Sn₂SiC (P3m1) by PET-MAD-S 1.6 (machine-learned potential) -> unit cell volume (8 atoms) 155.9 Å³
HgCl (I4/mmm) by LDA -> unit cell volume 199.9 Å³, number of atoms in the cell 8, volume per atom 24.99 Å³
Mn₂TiO₆ (P3̄1m) by PBEsol (remark: not the ground state) -> volume of the conventional unit cell 84.35 Å³, number of atoms in the cell 9
Hg2AgAlS4 (I-42m) by LDA -> conventional cell volume 356.8 Å³, number of formula units Z 2